Simulation summary

1. LaNi4B [No. 191]: r²SCAN plasma frequency along the a axis 2.4 eV, ħω_p,c 4.8 eV
2. Hf2V3Ni [No. 166]: PBEsol with spin–orbit coupling plasma frequency along the a axis 3.4 eV, ħω_p,c 2.4 eV